Calculated properties

1. Ba$_{3}$FeNb$_{2}$O$_{9}$ (barium iron niobium oxide) [P$\bar{3}$m1], (10$\bar{1}$0) surface plane: DFT-r2SCAN surface formation energy 1.00 J m⁻²
2. KCa$_{4}$Co$_{8}$GaGe$_{7}$ [I4mm], (001) surface plane: r2SCAN+rVV10 surface formation energy 0.26 J m⁻²
3. Er$_{2}$RuIr intermetallic [P4/mmm], (114) surface plane: DFT-r2SCAN surface formation energy 1.97 J m⁻²
4. AgHg$_{2}$GaTe$_{4}$ (silver mercury gallium telluride) [I$\bar{4}$2m], (110) surface plane: r2SCAN+rVV10 surface formation energy 0.33 J m⁻²